Computed values

Calculations on barium on the rubidium site in orthorhombic RbOH·H₂O (space group Cmc2₁) (at the allowed chemical potentials that minimize its formation energy) with r2SCAN with HSE06 band edges yield a defect formation energy at mid-gap of 0.45 eV.

With HSE06 hybrid DFT, we obtain for monoclinic Cr₃MoSe₈ (space group Pm) a calculated energy gap of 0.00 eV.

With r2SCAN+rVV10, we obtain for orthorhombic Si₂N₂O (110)/cubic BeS (110) an ideal work of separation of 1.59 J/m², a minimum interfacial distance of 1.62 angstrom and an interface dipole of 0.34 eV.

With r2SCAN meta-GGA, we obtain for cubic Na₃Zn₄F₁₂ (space group Im3̄) a J_s of 0.045 T and a spin polarization P at the Fermi energy of -38 %.

With Boltzmann transport at a constant relaxation time (r2SCAN's bands fitted to HSE06's, with spin-orbit coupling), we obtain for Cu2CdSiTe2Se2 (space group Fmm2) (temperature: 600, bands: hse06, doping: 19) a S (n_e = 10¹⁹ cm⁻³, T = 600 K, constant τ) of -240 μV K⁻¹, an electron inertial (conductivity) effective mass at 600 K for n = 10¹⁹ cm⁻³ of 0.22 m_e, a complexity factor at 600 K under 10¹⁹ cm⁻³ electron doping of 1.7, an n-type PF_max (600 K, τ = 10 fs) of 9.8 μW/(cm K²), an n-type PF_max (best axis, 600 K, τ = 10 fs) of 15.1 μW/(cm K²) and a peak σS² along the most favorable axis relative to σS² along the least favorable axis at equal n-type doping (600 K) of 2.4.

Calculations on the rhombohedral Y₂Zr₃Zn₂(101̄1) surface (space group R3m) (top layer Zr, then Y and, on the other side, top layer Zn, then Y) with r2SCAN meta-GGA yield an average surface energy of 1.52 J/m² and an average isotropic surface stress (positive = tensile) of 1.7 N/m.

Calculations on triclinic In₂SiSeS₂ (space group P1̄) with r2SCAN+rVV10 yield a m_e* at 18° from [101̄] of 0.28 m_e, a conduction-band effective mass 9° off the ac-plane normal of 0.63 m_e and a m_e* at 10° from [101] of 0.77 m_e.

Calculations on Mg12PdCu6 (space group Im-3) with r2SCAN meta-GGA yield an EFG V_zz (Mg) of 1.19 ×10²¹ V/m², a (V_xx − V_yy)/V_zz at the Mg site of 0.61, an unsigned quadrupole coupling constant (QCC) of Mg of 5.71 MHz, a maximum magnesium nuclear quadrupole resonance (NQR) frequency of 1.61 MHz, an EFG V_zz (Pd) of 0.00 ×10²¹ V/m² and an EFG V_zz (Cu) of 1.59 ×10²¹ V/m².

Calculations on BaCa2F6 (space group C2/m) with r2SCAN meta-GGA yield a static dielectric constant κ of 6.9.

With r2SCAN meta-GGA, we obtain for monoclinic PtAu₅ (space group C2/m) (at a pressure of 12 GPa) a lowest optical phonon frequency at Γ (imaginary shown as negative) of 68.20 cm-1.

Calculations on orthorhombic CaCuZn₄ (space group Pmma) with r2SCAN meta-GGA yield a reflectance (λ = 450 nm) of 66 %, a reflectance (λ = 550 nm) of 63 %, a reflectance (λ = 633 nm) of 67 % and a reflectance (λ = 650 nm) of 68 %.

Calculations on In10Si2O19 (space group Cmc21) with HSE06 hybrid DFT yield a formation enthalpy of -1.73 eV atom⁻¹.

Calculations on trigonal Al₃BP₃Sb (space group P3m1) (at a pressure of 2 GPa) with HSE06 hybrid DFT (remark: without LO-TO splitting) yield a highest optical phonon frequency at Γ of 605 cm-1.

With r2SCAN+U+rVV10, we obtain for rhombohedral LiMn₃Br₈ (space group R3̄m) a Mn atomic magnetic moment μ(Mn) of 4.42 μ_B.

Calculations on orthorhombic BaBi₂F₁₁ (space group Ibam) with r2SCAN meta-GGA yield a N_5d(E_F) of Ba in states/(eV·Ba atom) of 0.074, a N_6s(E_F) of Bi in states/(eV·Bi atom) of 0.57, a N_6p(E_F) of Bi in states/(eV·Bi atom) of 0.046 and a N_2p(E_F) of F in states/(eV·F atom) of 0.18.

With r2SCAN with HSE06 band edges, we obtain for F on S's site in marcasite FeS2 (space group Pnnm) a zero-phonon transition energy for hole capture by the q = -1 defect of 1.39 eV, a lattice relaxation energy for hole capture by the -1 charge state of 0.22 eV, an average phonon energy for hole capture in charge state -1 of 39 meV, a lower-bound estimate of the Huang–Rhys parameter S for hole trapping in charge state -1 of 5.6, a classical activation barrier to radiationless hole capture at a centre of charge -1 of 1.56 eV and a PL peak position for radiative hole capture by the -1 charge state of 1.17 eV.

With r2SCAN meta-GGA, we obtain for tetragonal Rb₂CrH₅ (space group P4/mmm) an average Bader volume per Rb atom of 27.7 Å^3, an average Bader volume per Cr atom of 11.4 Å^3 and an average Bader volume per H atom of 12.3 Å^3.

Calculations on amorphous Si₀.₇₉Sr₀.₂₁O₁.₂₃₆N₀.₃₆₉ with HSE06 hybrid DFT (remark: a learned potential made the glass) yield a calculated E_g (with band tails) of 4.578 eV.

Calculations on orthorhombic KP (space group P2₁2₁2₁) (calculated at 300 K) with r2SCAN+rVV10 yield an intragranular κ_lat along the a axis (grain size 100 nm) of 1.5 W m⁻¹ K⁻¹, an intragranular κ_lat along the b axis (grain size 100 nm) of 0.73 W m⁻¹ K⁻¹ and a single-grain lattice thermal conductivity κ_l (c axis, 100 nm grain) of 0.73 W m⁻¹ K⁻¹.

With r2SCAN+rVV10, we obtain for a PdS₂/HfSe₂ van der Waals heterostructure an interlayer binding energy per unit area of 14.83 meV/Å^2, an interlayer distance of 3.265 angstrom and an interface dipole of -0.053 eV.

Calculations on monoclinic C₂H₈CoMoN₂O₄ (space group P2₁/c) with r2SCAN+rVV10 shifted to the HSE06 gap yield a direct-transition absorption onset at α = 1 × 10⁴ cm⁻¹ of 3.87 eV, a calculated absorption edge offset above E_g of 0.04 eV, a direct-transition absorption onset at α = 10 × 10⁴ cm⁻¹ of 4.82 eV, a direct contribution to the absorption coefficient at 589 nm of 0.00 per μm and an ideal PCE at 0.5 μm absorber thickness (direct transitions only) of 0.1 %.

With r2SCAN+SOC, we obtain for electrons as charge carriers in orthorhombic GaAlO₃ (space group Pna2₁) a thermopower at room temperature for a doping level of 1e+18 cm⁻³ of -359 μV K⁻¹, a thermopower at room temperature for a doping level of 1e+19 cm⁻³ of -173 μV K⁻¹ and a thermopower at room temperature for a doping level of 1e+20 cm⁻³ of -50 μV K⁻¹.

With DFT (PBEsol), we obtain for trigonal In₃GaP₄ (space group P3m1) a lowest optical phonon frequency at Γ (imaginary shown as negative) of 44.72 cm-1.

Calculations on cubic TaIr₃ (100)/zinc-blende BeTe (100), fit 2 with r2SCAN+rVV10 yield a minimum interfacial distance of 2.40 angstrom and an interface dipole of -1.16 eV.